Simulation summary

* Sc4RuAu2Ga in R-3m: PBEsol+DMFT electronic specific heat coefficient C_el/T 12.048 mJ/(mol K²)
* CaCu6Sn6 in Immm: r2SCAN E_above_hull 103 meV per atom, E_coh per atom 3.49 eV atom⁻¹, density of states at the Fermi level 0.30 per eV per atom, bare electronic specific heat coefficient γ 9.2 mJ/(mol K²), ρ 7.85 g/cc, ΔE_f with SOC -0.024 eV atom⁻¹
* Hf4PdPt in P4/mmm: r2SCAN E_above_hull 22 meV per atom, E_coh per atom 6.53 eV atom⁻¹, density of states at the Fermi level 0.50 per eV per atom, bare electronic specific heat coefficient γ 7.14 mJ/(mol K²), ρ 14.58 g/cc, ΔE_f with SOC -0.653 eV atom⁻¹
* NiPtIrO6 in P-31c: r²SCAN+U entropy of lattice vibrations at 50 K 9.9 J/(mol K), entropy of lattice vibrations at 100 K 37.8 J/(mol K), entropy of lattice vibrations at 200 K 101.7 J/(mol K), entropy of lattice vibrations at 298 K 160.2 J/(mol K), entropy of lattice vibrations at 600 K 291.6 J/(mol K), entropy of lattice vibrations at 1000 K 400.5 J/(mol K)
* Ag5Zn8: r2SCAN relative volume change upon formation from the pure elements -0.83 %, enthalpy of formation -44.6 kJ/mol, ΔE vs. competing phases -14.7 kJ/mol, tensile modulus 150.700 GPa, bulk modulus 103.6 GPa, isotropic shear modulus G 59.9 GPa
* CeZn2Ga2 in I4/mmm: r2SCAN E_above_hull 43 meV per atom, E_coh per atom 3.02 eV atom⁻¹, density of states at the Fermi level 0.42 per eV per atom, bare electronic specific heat coefficient γ 5.00 mJ/(mol K²), ρ 7.17 g/cc
* Ag2AuSbTe4 in P2/m: r²SCAN+rVV10 E_above_hull 37 meV per atom, E_coh per atom 2.93 eV atom⁻¹, density of states at the Fermi level 0.35 per eV per atom, bare electronic specific heat coefficient γ 6.48 mJ/(mol K²), ρ 8.24 g/cc, ΔE_f with SOC -0.048 eV atom⁻¹
* W3MoAl in C2/m: r2SCAN E_above_hull 93 meV per atom, E_coh per atom 6.66 eV atom⁻¹, density of states at the Fermi level 0.48 per eV per atom, bare electronic specific heat coefficient γ 5.65 mJ/(mol K²), ρ 14.36 g/cc, ΔE_f with SOC -0.024 eV atom⁻¹
* La4Rh2Ag in Cc: r2SCAN E_above_hull 27 meV per atom, E_coh per atom 4.77 eV atom⁻¹, density of states at the Fermi level 0.83 per eV per atom, bare electronic specific heat coefficient γ 13.72 mJ/(mol K²), ρ 7.52 g/cc
* La2Rh3Pt in R-3m: PBEsol+DMFT electronic specific heat coefficient C_el/T 9.678 mJ/(mol K²)
* V3Se4Te2 in P3m1: PBEsol+DMFT electronic specific heat coefficient C_el/T 53.550 mJ/(mol K²)
* Pd6NiBi in P4/mmm: PBEsol+DMFT electronic specific heat coefficient C_el/T 26.064 mJ/(mol K²)
* Mg5Ag4Al4 in I4/m: r2SCAN E_above_hull 76 meV per atom, E_coh per atom 2.72 eV atom⁻¹, density of states at the Fermi level 0.32 per eV per atom, bare electronic specific heat coefficient γ 9.8 mJ/(mol K²), ρ 4.49 g/cc
* Li4MgPt2Zn in P-4m2: r2SCAN E_above_hull 5 meV per atom, E_coh per atom 3.16 eV atom⁻¹, density of states at the Fermi level 0.27 per eV per atom, bare electronic specific heat coefficient γ 5.04 mJ/(mol K²), ρ 7.34 g/cc, ΔE_f with SOC -0.532 eV atom⁻¹
* Ti11Co4Pt9 in P2/m: r2SCAN E_above_hull 18 meV per atom, E_coh per atom 5.87 eV atom⁻¹, density of states at the Fermi level 0.59 per eV per atom, bare electronic specific heat coefficient γ 33.6 mJ/(mol K²), ρ 11.99 g/cc, ΔE_f with SOC -0.799 eV atom⁻¹
* Al2TeO6 in P4_2/mnm: a learned potential, harmonic, at constant volume, without any electrons' part, on a structure that the potential relaxed and DFT didn't harmonic heat capacity at 298 K by a learned potential 143.1 J/(mol K)